DFT results

We ran PBEsol on cubic CoTi (space group Pm-3m) (remark: doubtful) and found that its total magnetic moment per formula unit is 0.65 μB.

When o-Zr3N4 is calculated with r2SCAN, the total spin moment is 0.00 μB per formula unit.

When orthorhombic AlCoNiO4 (space group Imma) is calculated with r2SCAN+U, the magnetic moment is 0.00 μB/formula unit.

We ran r2SCAN on cubic Ga12PtY4 (space group Im-3m) and found that its total magnetization is 0.00 μB per formula unit.

We ran r2SCAN on tetragonal CoMn (space group P4/mmm) (remark: other calculations of this phase find no net moment) and found that its magnetic moment is 2.62 μB per formula unit.

We ran r2SCAN on PdSn2 (space group P4/mbm) and found that its magnetic moment is 0.00 μB/formula unit.

We ran PBEsol on Na3CrH6 (space group R-3) and found that its net moment is 3.0 μB/formula unit.

We ran SCAN on cubic Sc3YO6 (space group Ia-3) and found that its total spin moment per formula unit is 0.00 μB.

When MgTe (space group Pm-3n) is calculated with r2SCAN, the total magnetization is 0.00 μB per formula unit.

We ran r2SCAN+U on hexagonal CoBa2SbO6 (space group P-6m2) and found that its net magnetic moment per f.u. is 0.00 Bohr magnetons.

We ran HSE06+D3 on orthorhombic SnRb2O3 (space group Cmcm) and found that its net moment per formula unit is 0.00 μB.

We ran LDA on Rh2Co3Ni (space group C2/m) (remark: another spin order may be lower) and found that its magnetic moment is 5.62 μB per formula unit.

We ran r2SCAN on monoclinic ScYSrTe4 (space group P2/m) and found that its magnetic moment is 0.00 μB per formula unit.

We ran r2SCAN on tetragonal Rh4Mg3As (space group I4/mmm) and found that its net moment is 0.00 μB/formula unit.

When Sn4As3 (space group R-3m) is calculated with r2SCAN, the total magnetic moment is 0.00 μB/formula unit.

When KCrO2 (space group R-3m) is calculated with r2SCAN+U, the net moment is 0.00 μB/formula unit.